AgCrHfSe4 in Imma by r2SCAN → K/G 3.14, longitudinal sound velocity vL 3.86 km/s, shear-wave speed cs 1.83 km/s, Debye velocity 2.06 km/s, Debye temperature θD 213 K, κ_min 0.51 W m⁻¹ K⁻¹
tetragonal Au4Cu3 in I4/mmm by r2SCAN (remark: metallic, and in good metals electrons carry most of the heat) → K/G 7.28, longitudinal sound velocity vL 3.43 km/s, shear-wave speed cs 1.17 km/s, Debye velocity 1.33 km/s, Debye temperature θD 160 K, κ_min 0.53 W m⁻¹ K⁻¹
HgS in Pmmn by r2SCAN+rVV10 → K/G 2.93, longitudinal sound velocity vL 2.26 km/s, shear-wave speed cs 1.09 km/s, Debye velocity 1.23 km/s, Debye temperature θD 125 K, κ_min 0.29 W m⁻¹ K⁻¹; vs measured: HgS (cinnabar, P3121): longitudinal speed of sound 2.4 km/s, transverse speed of sound 1.27 km/s; HgS (phase not stated): Debye temperature 152 K (calorimetric, extrapolated to 0 K)
hexagonal BaIn2Sb2 in P6_3/mmc by r2SCAN+rVV10 (remark: metallic, and in good metals electrons carry most of the heat) → K/G 1.74, longitudinal sound velocity vL 3.52 km/s, shear-wave speed cs 2.01 km/s, Debye velocity 2.23 km/s, Debye temperature θD 202 K, κ_min 0.39 W m⁻¹ K⁻¹
hexagonal Ga3NbTi5 in P6_3/mcm by r2SCAN (remark: metallic, and in good metals electrons carry most of the heat) → K/G 1.69, longitudinal sound velocity vL 6.18 km/s, shear-wave speed cs 3.55 km/s, Debye velocity 3.95 km/s, Debye temperature θD 465 K, κ_min 1.2 W m⁻¹ K⁻¹
monoclinic BiCa2FeO6 in C2/m by r2SCAN+U → K/G 2.27, longitudinal sound velocity vL 6.41 km/s, shear-wave speed cs 3.37 km/s, Debye velocity 3.77 km/s, Debye temperature θD 484 K, κ_min 1.4 W m⁻¹ K⁻¹
TlHoTe2 in R-3m by r2SCAN+rVV10 → K/G 1.63, longitudinal sound velocity vL 2.95 km/s, shear-wave speed cs 1.71 km/s, Debye velocity 1.90 km/s, Debye temperature θD 175 K, κ_min 0.34 W m⁻¹ K⁻¹
rhombohedral C5MoTi4 in R-3m by r2SCAN (remark: metallic, and in good metals electrons carry most of the heat) → K/G 1.36, longitudinal sound velocity vL 9.91 km/s, shear-wave speed cs 6.03 km/s, Debye velocity 6.66 km/s, Debye temperature θD 916 K, κ_min 2.6 W m⁻¹ K⁻¹
triclinic Br2N3S2V in P-1 by r2SCAN+rVV10 → K/G 2.22, longitudinal sound velocity vL 2.93 km/s, shear-wave speed cs 1.55 km/s, Debye velocity 1.74 km/s, Debye temperature θD 189 K, κ_min 0.45 W m⁻¹ K⁻¹
LaCu2Ga in R-3m by r2SCAN (remark: metallic, and in good metals electrons carry most of the heat) → K/G 2.93, longitudinal sound velocity vL 4.03 km/s, shear-wave speed cs 1.95 km/s, Debye velocity 2.19 km/s, Debye temperature θD 243 K, κ_min 0.61 W m⁻¹ K⁻¹
cubic Laves phase Ni2Zr by r2SCAN (remark: metallic, and in good metals electrons carry most of the heat) → K/G 2.22, longitudinal sound velocity vL 5.87 km/s, shear-wave speed cs 3.12 km/s, Debye velocity 3.48 km/s, Debye temperature θD 433 K, κ_min 1.2 W m⁻¹ K⁻¹
CaAg2In in P63/mmc by r2SCAN (remark: metallic, and in good metals electrons carry most of the heat) → K/G 2.28, longitudinal sound velocity vL 3.74 km/s, shear-wave speed cs 1.97 km/s, Debye velocity 2.20 km/s, Debye temperature θD 231 K, κ_min 0.53 W m⁻¹ K⁻¹
MgZn2MnO4 in I-42m by r2SCAN+U → K/G 3.53, longitudinal sound velocity vL 6.32 km/s, shear-wave speed cs 2.87 km/s, Debye velocity 3.23 km/s, Debye temperature θD 418 K, κ_min 1.3 W m⁻¹ K⁻¹
orthorhombic LaMgY2 in Immm by r2SCAN (remark: metallic, and in good metals electrons carry most of the heat) → K/G 1.59, longitudinal sound velocity vL 3.88 km/s, shear-wave speed cs 2.27 km/s, Debye velocity 2.52 km/s, Debye temperature θD 236 K, κ_min 0.46 W m⁻¹ K⁻¹
monoclinic F2FeO2Sb in C2/c by r2SCAN+U → K/G 1.34, longitudinal sound velocity vL 5.20 km/s, shear-wave speed cs 3.18 km/s, Debye velocity 3.51 km/s, Debye temperature θD 441 K, κ_min 1.1 W m⁻¹ K⁻¹
Ag2HgGeS4 in I-42m by r2SCAN → K/G 3.79, longitudinal sound velocity vL 3.85 km/s, shear-wave speed cs 1.70 km/s, Debye velocity 1.92 km/s, Debye temperature θD 200 K, κ_min 0.50 W m⁻¹ K⁻¹